Formula & Symmetry & Case & Method & Computed band gap [eV] & lab value \\
\hline
β-As2Te3 & R-3m & - & HSE06 with spin-orbit coupling & 0.40 & As2Te3 (monoclinic, C2/m): band gap 1.0 eV (0 K) \\
AlCrAsO6 & P-31c & - & HSE06 & 0.82 & - \\
LaAt3 & Cmcm & - & HSE06 & 2.16 & - \\
BaPd2Ga & R-3m & - & PBEsol & 0.00 & - \\
half-Heusler ZrRhSb & - & (110) plane strained biaxially by +1% & SCAN+rVV10 & 1.30 & - \\
NbCoSi & Pnma & - & r2SCAN & 0.00 & - \\
AuGa & Pnma & (100) face, 12.1 Å slab & PBEsol & 0.00 & bulk AuGa (B31, Pnma): band gap 0 eV (a metal, no gap) \\
WPtHg & P4/nmm & at the lattice parameters of WPtAg & WC & 0.00 & - \\
Li2AlF5 & Cmcm & - & r2SCAN & 8.59 & - \\
CaAgScCl6 & P-31c & - & r2SCAN+rVV10 & 3.17 & - \\
W3Ta8Mo & Immm & - & r2SCAN+SOC & 0.00 & - \\
AlV2O4 & I41md & - & HSE06 & 1.27 & - \\